Rb<sub>2</sub>FeCl<sub>4</sub> in Fmmm, No. 69 by r2SCAN+U+rVV10 → magnetic moment per formula unit 0.00 μB
V<sub>2</sub>Si<sub>3</sub>As in P4/nmm, No. 129 by r²SCAN → magnetic moment per formula unit 0.00 μB
TmNi4Au in F-43m by r²SCAN (remark: 4f moments left out; the magnetic order is undecided) → net moment 1.3 μB/formula unit
TiGe23N32 in R-3m by r2SCANh → magnetic moment 0.00 μB/formula unit
Ca<sub>32</sub>Ti<sub>7</sub>MoN<sub>32</sub> in P1, No. 1 by r2SCANh (remark: the magnetic order is undecided) → net moment 2.00 μB/formula unit
Zn2In2NbN5 in C2 by r²SCAN → magnetic moment per formula unit 0.00 μB
CaWO<sub>4</sub> in C2/m, No. 12 by r²SCAN → net moment m per formula unit 0.00 μB
RhPS<sub>4</sub> in C2/m, No. 12 by r2SCAN+D4 → total spin moment 0.00 μB/formula unit
α-Sr<sub>2</sub>CrO<sub>4</sub> by GGA-PBE (remark: other calculations of this phase find no net moment) → net magnetic moment 1.99 μB/formula unit
KLaPd<sub>4</sub> in F-43m, No. 216 by r²SCAN → total spin moment 0.00 μB per formula unit
Cs<sub>2</sub>MnCl<sub>6</sub> in Fm-3m, No. 225 by PBEsol+SOC (remark: other calculations of this phase find no net moment) → net moment m per formula unit 3.00 μB
VW<sub>3</sub>Se<sub>4</sub>Te<sub>4</sub> in P3m1, No. 156 by rVV10 (remark: another spin order may be lower) → total magnetic moment per formula unit 0.85 μB